Simulation summary

ordered K1.5Na0.5ZnGe (space group Pm, monoclinic) / r2SCAN meta-GGA / Bader partial charge averaged over K sites 0.72 e / Bader partial charge averaged over Na sites 0.78 e / Bader partial charge averaged over Zn sites -0.18 e / Bader partial charge averaged over Ge sites -1.30 e
Al3RhY2LaSi2 (space group Amm2, orthorhombic) / r2SCAN meta-GGA / number of 5d electrons per lanthanum atom in filled states 2.4 / occupied La 5d band center relative to the Fermi level -2.63 eV / number of 4f electrons per lanthanum atom in filled states 0.2 / occupied La 4f band center relative to the Fermi level -2.00 eV / number of 4d electrons per yttrium atom in filled states 2.1 / occupied Y 4d band center relative to the Fermi level -2.59 eV
normal spinel dimagnesium titanate / r²SCAN+U / net magnetization 0.00 μB/atom
RhMgF6 (space group R-3, rhombohedral) / GGA-PBEsol (remark: without LO-TO splitting) / highest Γ-point phonon frequency 623 cm⁻¹
CsMg4SbBi2 (space group P4/mmm) / r²SCAN+D3(BJ)-ATM / wavenumber of the lowest-lying optical phonon at the Brillouin zone centre (negative if imaginary) 44.40 cm⁻¹
ferroelectric orthorhombic hafnium(IV) oxide, C(i) center / HSE06 hybrid DFT (remark: further charges may be stable) / zero-phonon transition energy for hole capture by the q = +1 defect 3.25 eV / relaxation energy for hole capture in charge state +1 1.74 eV / average phonon energy for hole capture in charge state +1 85 meV / lower bound on the electron–phonon coupling strength (Huang–Rhys S) for hole capture at defect charge +1 20.6 / classical barrier ΔEb for non-radiative hole capture in the +1 charge state 0.32 eV / luminescence peak if a centre of charge +1 captures a hole radiatively 1.50 eV
Hf5TiN5 (space group C2/m) / r²SCAN+DMFT at 600 K, paramagnetic / mass renormalisation factor within DMFT 1.08 / DMFT electronic specific heat coefficient per formula unit 9.0 mJ/(mol K²) / instantaneous on-site magnetic moment m_inst (DMFT) 1.42 μ_B / DMFT persistent local moment 0.12 μ_B / calculated paramagnetic-phase band gap from dynamical mean-field theory 0.0 eV
Zr6FeSn2 (space group P-62m), neutral Zr interstitial, 27-atom cell / GGA-PBEsol / average DOS within approximately ±0.4 eV of the Fermi level 0.937 states/eV per atom